Simulation summary

AM05 gives tetragonal Al2 Cu2 Hf1 Pd2 Ti1 (space group P-4m2) a cell volume V of 117.1 Å³, a number of atoms in the cell of 8 and a volume per atom of 14.64 Å³.